Calculated properties

compound	space group	theory	result
orthorhombic Hf2O8TiZr	Pmm2, No. 25	MACE-MPA-0 (machine-learned potential)	cell volume 244.0 Å³; number of formula units Z 1
tetragonal Fe4MgRh5	P4/mmm, No. 123	DFT-r2SCAN	cell volume 136.9 Å³; number of atoms in the cell 10; volume per atom 13.69 Å³
AlPO4	P21/c	DFT-r2SCAN	cell volume (24 atoms) 250.6 Å³
orthorhombic FeO5Sr3	Immm, No. 71	r2SCAN+U+rVV10	cell volume (Z = 2) 254.0 Å³; volume per atom 14.11 Å³
Au2GaAlO4	Pmma	SG4	cell volume 183.9 Å³; number of formula units Z 2; volume per atom 11.49 Å³
tetragonal Na2O12P4Pb	P4/nbm, No. 125	DFT-r2SCAN	cell volume (Z = 2) 491.0 Å³
wurtzite MgS	P63mc, No. 186	DFT-PBEsol	cell volume (4 atoms) 90.02 Å³; volume per atom 22.50 Å³
Hg2Zn3Se3Te2	Cm	DFT-PBEsol	cell volume 539.3 Å³; number of formula units Z 2
tetragonal Bi2CsNTi2	P4/mmm, No. 123	r2SCAN+rVV10	cell volume 154.6 Å³; number of formula units Z 1; volume per atom 25.77 Å³
tetragonal In2Mg2Sr	P4/nmm, No. 129	DFT-r2SCAN	cell volume (Z = 2) 280.7 Å³; volume per atom 28.07 Å³
VAl2	P6/mmm	DFT-PBE	cell volume (Z = 1) 44.36 Å³
rhombohedral Bi2CdO6Ti	R3, No. 146	DFT-HSE06	cell volume (hexagonal axes) 419.1 Å³; number of formula units Z 3; volume per atom 13.97 Å³
hexagonal Mg3Sc	P63/mmc, No. 194	PET-MAD-S 1.6 (machine-learned potential)	cell volume (8 atoms) 206.1 Å³
monoclinic BrClFRb	P21/m, No. 11	r2SCAN+rVV10	cell volume 201.0 Å³; number of atoms in the cell 8
orthorhombic MoN2W	Pmm2, No. 25	SevenNet-0 (machine-learned potential)	cell volume 41.65 Å³; number of atoms in the cell 4; volume per atom 10.41 Å³
monoclinic Co3Fe9O16	P2, No. 3	r2SCAN+U	cell volume 297.4 Å³; number of atoms in the cell 28